Computed values

Mg4IrCu [I422] by r²SCAN → ρ$_{a}$(300 K) 20 micro-ohm cm, electrical resistivity along the c axis at 300 K 18 micro-ohm cm
orthorhombic HfZr$_{2}$N$_{3}$ [Immm] by MACE-MPA-0 (machine-learned potential) → lowest zone-center optical phonon frequency (negative if imaginary) 109.0 1/cm
O$_{0.6667}$Ge$_{0.3333}$ glass, yttrium on the germanium site, site-averaged by HSE (remark: this method missed its lab check; a learned potential made the glass) → vertical (Franck–Condon) 0 → -1 transition level above the VBM 4.12 eV, E$_{CBM}$ − ε$_{vert}$(0→-1) 1.10 eV, vertical (Franck–Condon) -1 → 0 transition level above the VBM 0.73 eV, E$_{CBM}$ − ε$_{vert}$(-1→0) 4.52 eV
Sr2NiCu [P63/mmc], (10-10) surface, 7.2 Å film by GGA-PBEsol → work function Φ 2.93 eV
tetragonal Ni$_{6}$SiS$_{2}$ [I4mm] by r²SCAN → Drude plasma energy ħΩ_p 2.15 eV, rms electron group velocity at E$_{F}$ 2.20 ×10⁵ m/s, resistivity–mean free path product (ρλ) 26.2 ×10⁻¹⁶ Ω m², smallest intraband plasma frequency 0.86 eV, maximum plasma energy ħω_p 2.56 eV, electrical resistivity times electron mean free path (ρ·λ) for transport along the best axis 18.6 ×10⁻¹⁶ Ω m²
monoclinic MgAlO$_{5}$P [P2$_{1}$/c] by r²SCAN → electron effective mass 0.49 m₀
orthorhombic CoMg$_{2}$B$_{6}$ [Pbam] by r²SCAN → minimum B–B interatomic distance 1.68 Å, nearest-neighbour Co–B distance 2.16 Å, nearest-neighbour Mg–B distance 2.38 Å
Eu11Zn6Sb12 [C2/m] by r²SCAN+rVV10 → modulus of the Eu atomic spin moment with SO coupling 6.81 μB, net spin magnetic moment including spin–orbit interaction 76.60 μB per formula unit
trigonal Np$_{2}$InK$_{3}$O$_{9}$ [P$\bar{3}$m1] by r²SCAN+U → net magnetization 0.00 μ_B/atom
monoclinic Be$_{7}$Zn$_{7}$Se$_{10}$S$_{4}$ [Cc] by r²SCAN → volume 18.9 Å^3/atom
tetragonal AlGaBeSe$_{4}$ [I$\bar{4}$] by HSE → calculated E$_{gap}$ 3.20 eV
monoclinic Au$_{8}$Ge$_{2}$Bi [C2/m] by r²SCAN → E$_{f}$ 0.10 eV per atom
tetragonal Al$_{2}$Mg$_{6}$La [P4/mmm] by AM05 → volume 23.1 Å^3/atom
roquesite (copper indium sulfide), p-type carriers by r²SCAN + spin-orbit coupling (remark: The undoped crystal's own electrons and holes change the coefficient by 10 μV/K or more up to 10¹⁹ per cm³ at 600 K and up to 10²⁰ at 900 K, and the second set's often at heavier doping and lower temperature too. Those values, of which some even have their sign reversed, hang on the gap, and on giving electrons and holes the same relaxation time. r2SCAN usually makes a gap too narrow. HSE06 gives these bands a gap of 1.19 eV) → thermoelectric power (TEP) at 300 K with doping of 1e+18 per cubic centimetre 600 uV/K, thermoelectric power (TEP) at 300 K with doping of 1e+19 per cubic centimetre 406 uV/K, thermoelectric power (TEP) at 300 K with doping of 1e+20 per cubic centimetre 226 uV/K, thermoelectric power (TEP) at 300 K with doping of 1e+21 per cubic centimetre 80 uV/K
(1 0 0) tetragonal PdNiFe$_{2}$ surface [P4/mmm], terminated by FeNi over FePd by r²SCAN → work function Φ 4.49 eV
Sr2PdRhN2 [No. 47] by r²SCAN → imaginary part of the dielectric constant due to interband transitions at 0.5 eV 23, imaginary part of the dielectric constant due to interband transitions at 0.75 eV 8.9, imaginary part of the dielectric constant due to interband transitions at 1 eV 6.0, imaginary part of the dielectric constant due to interband transitions at 1.25 eV 5.1, imaginary part of the dielectric constant due to interband transitions at 1.5 eV 3.6, imaginary part of the dielectric constant due to interband transitions at 2 eV 3.4
TiCoRuGa [F-43m] by r²SCAN → reflectance trough wavelength 520 nm, reflectivity at the dip wavelength 48 %
orthorhombic NaOH·H$_{2}$O [Pbca], electron carriers by HSE06 + spin-orbit coupling → maximum S²σ/τ at 300 K 2.9 ×10¹⁰ W/(m K² s), maximum S²σ/τ at 600 K 8.4 ×10¹⁰ W/(m K² s), maximum S²σ/τ at 900 K 16 ×10¹⁰ W/(m K² s)
T′-Pr2CuO4 [I4/mmm] by r²SCAN+U (remark: 4f moments left out) → net magnetization 0.00 μ_B/atom
tetragonal Ga$_{4}$AuNi [P4/mmm] by r²SCAN → Drude plasma energy ħΩ_p 7.03 eV, rms electron group velocity at E$_{F}$ 9.80 ×10⁵ m/s, resistivity–mean free path product (ρλ) 10.3 ×10⁻¹⁶ Ω m², smallest intraband plasma frequency 5.96 eV, maximum plasma energy ħω_p 7.50 eV, electrical resistivity times electron mean free path (ρ·λ) for transport along the best axis 9.20 ×10⁻¹⁶ Ω m²
CrSnVO6 [P42nm] by r²SCAN+U and HSE06 → maximum thickness-shear electromechanical coupling coefficient k² 1.8 %, maximum effective transverse piezoelectric coefficient e$_{31}$,f 1.12 C/m2, largest energy harvesting figure of merit e$_{31}$,f²/ε 4.0 GPa
orthorhombic AlPd$_{2}$Pr [Pnma] by r²SCAN → average Bader volume of Pr 20.3 Å3, average Bader volume of Pd 24.3 Å3, average Bader volume of Al 9.6 Å3
ZrPt2Zn2 [P21/m] by r²SCAN → Zr 4d PDOS at E$_{F}$ (states/eV/Zr atom) 0.62, Pt 5d PDOS at E$_{F}$ (states/eV/Pt atom) 0.15, Zn 3d PDOS at E$_{F}$ (states/eV/Zn atom) 0.008
Heusler InPd$_{2}$Sc [Fm$\bar{3}$m] by r²SCAN → reflectance trough wavelength 560 nm, reflectivity at the dip wavelength 30 %